Simulation summary

GaInP2 (P3m1, no. 156)
functional: GFN1-xTB (tight binding)
cell volume: 96.48 Å³
number of formula units Z: 1